Calculated properties

| compound | symmetry | method | result |
|---|---|---|---|
| LiYVO4 | P-421m | r2SCAN+U | density ρ 4.52 g cm⁻³; formation energy with respect to competing phases 44 meV per atom |
| LaAuAs2 | Fmm2 | r2SCAN | density ρ 8.90 g cm⁻³; formation energy with respect to competing phases 20 meV per atom; cohesive energy of the solid 4.19 eV per atom; D(E_F) 0.18 per eV per atom |
| HoOsBeB | P212121 | PBE | density ρ 11.75 g cm⁻³; formation energy with respect to competing phases -25 meV per atom; D(E_F) 0.05 per eV per atom |
| (SBr2)(POBr3) | P-1 | r2SCAN+D4 | density ρ 3.29 g cm⁻³; formation energy with respect to competing phases 57 meV per atom |